Compound; Symmetry; System; Method; Result
Ta5Pd2 intermetallic; I4/mmm; +3.6% strain applied along the [100] axis; r2SCAN; "near-Fermi-level density of states (DOS, window half-width ≈ 0.2 eV) 0.839 states/eV per atom; uniaxial stress (tension positive) 4.450 GPa"
CoNa2GeO4; Pc; -; r2SCAN+U shifted to the HSE06 gap; "refractive index (589 nm, 62° from c) 1.71; real part of the refractive index at 589 nm with the electric field 25° off the a axis 1.72; RI at 589 nm (along b) 1.72"
ZnBaOTe; Cmcm; -; PET-MAD-S 1.6+D3(BJ) (machine-learned potential); B_0 50 GPa
scandium niobium nitride (Sc2NbN3); Pnma; -; r2SCAN; "reflection dip wavelength λ_dip 460 nm; reflectance R(λ_dip) 12 %"